formula  symmetry  theory  result
β-Ga$_2$Se$_3$  -  TASK  theoretical excess of the least direct gap over the band gap in TASK 0.00 eV
CuRh$_2$B  Cmcm, no. 63  DFT-r2SCAN  electron phonon coupling lambda 0.25; three lowest branches share of lambda 29 %; superconducting temperature 0.00 K; superconducting temperature anisotropic 0.00 K; Sommerfeld coefficient with phonon enhancement 7.8 mJ/(K² mol of formula units); states of both spins at Fermi level 0.67 per eV per atom